Computed values

Within PBEsol, In4Al3NP6 (R3m) is found to have a cell volume (hexagonal axes) of 912.7 Å³, a number of formula units Z of 3 and a volume per atom of 21.73 Å³. Ni3CoSi8 (C2/m) was studied in GFN1-xTB (tight binding), where its conventional cell volume equals 349.1 Å³ and its number of formula units Z equals 2. AgAu4Ni (P4/mmm) was studied in SevenNet-l3i5 (machine-learned potential), where its unit cell volume equals 101.6 Å³, its number of formula units Z equals 1 and its volume per atom equals 16.93 Å³. ZrMg3O5 (C2/m) was studied in r2SCAN, where its cell volume equals 405.7 Å³ and its number of atoms in the cell equals 36. NiSb3O6 (P1) was studied in r²SCAN+U+rVV10, where its unit cell volume (Z = 8) equals 1155 Å³ and its volume per atom equals 14.44 Å³. Within PBE, zincblende InSb (F-43m) is found to have a conventional cell volume (Z = 4) of 289.9 Å³ and a volume per atom of 36.24 Å³. RbAg3Te2 (C2/m) was studied in SCAN+rVV10, where its volume of the unit cell (Z = 2) equals 411.8 Å³. Ti4Fe (I4/m) was studied in EAM (force field), where its cell volume (10 atoms) equals 161.6 Å³ and its volume per atom equals 16.16 Å³. Within PBEsol, ZrTi2VC4 (C2/m) is found to have a unit cell volume of 165.0 Å³ and a number of atoms in the cell of 16. HgPtSr2 (R3m) was studied in r2SCAN, where its cell volume (hexagonal axes) equals 436.4 Å³, its number of atoms in the cell equals 12 and its volume per atom equals 36.37 Å³. Within r2SCAN, Pb3MoS6Se2 (C2/m) is found to have a cell volume V of 640.2 Å³, a number of atoms in the cell of 24 and a volume per atom of 26.68 Å³. Pb2TiGeO6 (Fm-3m) was studied in r2SCAN, where its unit cell volume (40 atoms) equals 469.2 Å³. Within r²SCAN+rVV10, ScNaCs2H6 (Fm-3m) is found to have a unit cell volume (Z = 4) of 711.2 Å³. FeTiTe (F-43m) was studied in N12, where its unit cell volume (12 atoms) equals 191.9 Å³. Within r²SCAN+rVV10, Mg3Rh2Sb4 (R-3m) is found to have a conventional cell volume (hexagonal axes, 27 atoms) of 613.7 Å³ and a volume per atom of 22.73 Å³. Within r²SCAN+rVV10, WP2Se7 (P-1) is found to have a volume of the unit cell of 1002 Å³ and a number of formula units Z of 4. MoZrHfTe6 (P3m1) was studied in optPBE-vdW, where its unit cell volume equals 267.9 Å³ and its number of formula units Z equals 1. Within r²SCAN+rVV10, InS (P-6m2) is found to have a unit cell volume of 210.5 Å³ and a number of atoms in the cell of 8. Within r2SCAN, LuRhF6 (R-3) is found to have a unit cell volume (hexagonal axes, 24 atoms) of 342.3 Å³. BPS4 (I-4) was studied in r²SCANh, where its unit-cell volume equals 228.6 Å³ and its number of formula units Z equals 2. RbBrCl2 (Cccm) was studied in r2SCAN, where its unit-cell volume (16 atoms) equals 590.1 Å³. PtTaSi (Pnma) was studied in r²SCAN+D3(BJ)-ATM+SOC, where its unit cell volume (12 atoms) equals 179.2 Å³. Sn2CdBeP4 (I-4) was studied in PBEsol, where its cell volume equals 354.1 Å³, its number of formula units Z equals 2 and its volume per atom equals 22.13 Å³. Within LDA, wurtzite MgO (P63mc) is found to have a volume of the conventional unit cell (Z = 2) of 45.51 Å³.